1. stannic sulfide [#137]: r2SCAN+D3(BJ) volume of the conventional unit cell 154.9 Å³, number of atoms in the cell 6